Calculated properties

Compound & Space group & Case & Theory & Remark & Result \\
\hline
Cs2Cu3IrF12 & R-3m & - & r²SCAN+U & - & principal EFG component V$_{zz}$ at the Cs site -0.52 ×10²¹ V/m²; asymmetry parameter η of the Cs EFG tensor 0.97; Cs quadrupolar coupling constant C$_Q$ (absolute value) 0.043 MHz; Cs NQR frequency ν$_{NQR}$ (highest line) 0.008 MHz; principal EFG component V$_{zz}$ at the Cu site -22.2 ×10²¹ V/m²; asymmetry parameter η of the Cu EFG tensor 0.09 \\
Sc$_2$In$_3$Ga$_3$N$_8$ & P3m1, trigonal & - & DFT (r2SCAN) & - & lowest zone-centre optic mode frequency (negative when imaginary) 42.66 1/cm; lattice thermal conductivity at room temperature, averaged over x, y and z 38.59 W/m·K; 300 K lattice thermal conductivity (LTC) transverse to the c axis 50.06 W/m·K; lattice thermal conductivity parallel to c (300 K) 15.63 W/m·K; average lattice thermal conductivity of the isotopically pure crystal at room temperature 39.66 W/m·K \\
molybdenum sulfide selenide & P$\bar{3}$m1, trigonal & vacancy on the Mo sublattice ($\mathrm{V_{Mo}}$) & r²SCAN+rVV10 with HSE06 band edges & - & unpaired electron count at charge +1 1 \\
ZrPtGe & F$\bar{4}$3m, cubic & (110) surface & DFT (r2SCAN) & - & surface formation energy 2.1 J m-2 \\
La2SiO5 & P21/c & interstitial H & hybrid DFT (HSE06) & further charges may be stable & (-1/+1) thermodynamic transition level above the valence band edge 3.98 eV; (-1/+1) thermodynamic transition level below the conduction band edge 2.25 eV \\
Ag$_5$Sn & R32, rhombohedral & Pb-for-Ag substitution ($\mathrm{Pb_{Ag}}$) (next to 10 Ag and 2 Sn), 1 out of 20 & DFT (PBEsol) & - & ΔE$_{sub}$ 0.5 eV \\
LaTc$_2$Ge$_2$ & I4/mmm, tetragonal & partner: Mg(0001) & r²SCAN+rVV10 & - & r2SCAN+rVV10 work of adhesion W$_{ad}$ with Mg(0001) 1.77 J m-2; ratio of work of adhesion to work of cohesion for the interface with Mg(0001) (DFT, r2SCAN+rVV10) 1.246; interface energy with Mg(0001) (r2SCAN+rVV10) 0.39 J m-2 \\
Lu3Mn3Ga2Si & P-62m & - & DFT (r2SCAN) & - & principal EFG component V$_{zz}$ at the Si site -1.34 ×10²¹ V/m²; asymmetry parameter η of the Si EFG tensor 0.18 \\